Simulation summary

## Al5CoIr4 (P4/mmm)
PBEsol+DMFT results
largest screened d-shell local moment in the paramagnetic phase: 0.283 μB
largest instantaneous d-shell magnetic moment: 1.349 μB
quasiparticle mass renormalization: 1.343

## InGa3PAs3 (R3m), +1% uniaxial strain along [1-100]
CHGNet 0.3.0 (machine-learned potential) results
cell volume per atom: 24 Å³/atom

## UTeBr3 (P2/c)
r²SCAN+rVV10 results
electric field gradient V_zz at Te: 60.6 ×10²¹ V/m²
η_Q(Te): 0.19

## ScCuCaSeS2 (Cmcm), n-type carriers
r²SCAN + SOC results
remark: The undoped crystal's own electrons and holes change the coefficient by 10 μV/K or more up to 10¹⁸ per cm³ at 900 K, and the second set's often at heavier doping and lower temperature too. Those values hang on the gap, and on giving electrons and holes the same relaxation time. r2SCAN usually makes a gap too narrow. HSE06 gives these bands a gap of 1.64 eV
largest ratio of power factor to scattering time at 300 K: 6.3 ×10¹⁰ W/(m K² s)
largest ratio of power factor to scattering time at 600 K: 19 ×10¹⁰ W/(m K² s)
largest ratio of power factor to scattering time at 900 K: 32 ×10¹⁰ W/(m K² s)

## SnPdTb (Pnma)
r2SCAN results
energy below which phonons contribute half of the electrical resistivity at 77 K: 9.0 meV

## C18H15CrNO3 (P-1), missing Cr atom (v_Cr)
HSE06 results
acceptor ionization energy (0/-): 1.41 eV
(0/-) CTL below the CBM: 2.57 eV
(-/2-) CTL above the VBM: 3.73 eV
(-/2-) CTL below the CBM: 0.25 eV

## La2ZrFe9 (R-3m)
r2SCAN results
magnetization M: 1.7 μB/atom

## La4As3F (Cmmm)
r²SCAN+rVV10 results
4p orbital population per As atom (occupied states): 3.7
occupied As 4p band center relative to the Fermi level: -2.63 eV
2p orbital population per F atom (occupied states): 5.6
occupied F 2p band center relative to the Fermi level: -7.02 eV

## Nb3Ti3Sb2 (R32)
r2SCAN results
single-crystal elastic constant C11: 210 GPa
single-crystal elastic constant C12: 123 GPa
single-crystal elastic constant C13: 123 GPa
single-crystal elastic constant C33: 212 GPa
single-crystal elastic constant C44: 61.4 GPa
single-crystal elastic constant C14: 16.6 GPa

## LuNaCl4 (Pbcn)
r²SCAN + SOC results
energy separation of the spin-split valence bands: 0.00 meV
VB spin-splitting coefficient α: 0.00 eV Å
magnitude of the conduction-band spin splitting: 0.00 meV
spin-splitting coefficient α_CB: 0.00 eV Å

## PtSi (100) on top of Ba3Nb2O8 (0001)
r²SCAN+rVV10 results
remark: this method failed a lab check: work of separation
work of separation per unit area: 1.27 J/m2

## (001)-oriented TiCaF5 surface (C2/c), outermost layer half a plane of CaF, subsurface F
r²SCAN+U results
Δz of surface F (positive away from the slab center): -0.15 Å
Δz of surface Ca (positive away from the slab center): -1.30 Å

## HgNdCsSe3 (Cmcm)
r²SCAN+rVV10 results
average phonon frequency of the Cs atoms: 55 cm⁻¹
average phonon frequency of the Nd atoms: 99 cm⁻¹
average phonon frequency of the Hg atoms: 66 cm⁻¹
average phonon frequency of the Se atoms: 130 cm⁻¹

## BaMoO3 (110) on top of Ru (10-10), lattice match 3
r²SCAN+rVV10 results
work of separation per unit area: 2.01 J/m2
shortest interfacial contact distance: 1.95 Å
CPD: -1.40 eV

## Al3Ir (P6_3/mmc), Ir-site Li (Li_Ir), Li doping level: 25%
PBEsol results
DOS near E_F (about ±0.4 eV): 0.306 states/eV per atom

## Fe4ZrP2 (P4_2/mnm)
r²SCAN + SOC results
magnetocrystalline anisotropy K: 1.11 MJ/m³
magneto-crystalline anisotropy energy E_MCA: 0.16 meV per magnetic atom
anisotropy field B_a: 2.3 T
magnetic hardness parameter: 0.97
theoretical maximum energy product: 297 kJ/m³
spin-only magnetisation: 1.22 T

## Pt5PdMg6 (Cmmm)
r2SCAN results
interband contribution to ε_2 at 3 eV: 9.2
interband contribution to ε_2 at 5 eV: 4.6

## C11H10CdN2O5 (P-1)
r²SCAN+rVV10 results
single-crystal elastic constant C11: 26.7 GPa
single-crystal elastic constant C12: 14.5 GPa
single-crystal elastic constant C13: 17.6 GPa
single-crystal elastic constant C22: 23.2 GPa
single-crystal elastic constant C23: 17.0 GPa
single-crystal elastic constant C33: 55.1 GPa

## Au2Na6O (Fm-3m)
r2SCAN results
electronic density of states at the Fermi level N(E_F): 0.24 per eV per atom

## K2ZrF6 (C2/c)
r2SCAN results
optical dielectric constant: 2.25
ε_ion: 5.81
RI: 1.50
optical birefringence: 0.031
sub-bandgap reflectance: 0.040
electronic part of the polarisability (α_el): 9.08 Å³ per formula unit
lab value: refractive index 1.466 (monoclinic, at 589 nm)

## Cr3Al9Si (P63/mmc)
r2SCAN results
logarithmic derivative of the magnetic moment with respect to volume: 5.68
bulk modulus (K): 102 GPa

## Ru4NiV3 (I4/mmm)
r2SCAN results
electronic density of states at the Fermi level N(E_F): 0.69 per eV per atom

## KPN2 (Fd-3m), lattice parameters set to RbPN2 values
PBEsol results
lowest zone-centre optic mode frequency (negative when imaginary): -222.7 cm⁻¹

## GaAl4P5 (Imm2), at 300 K
r2SCAN results
lattice thermal conductivity along the a axis within a single 100 nm grain: 23 W/m·K
intragrain lattice thermal conductivity along b for a grain size of 100 nm: 9.8 W/m·K
intragrain lattice thermal conductivity along c for a grain size of 100 nm: 14 W/m·K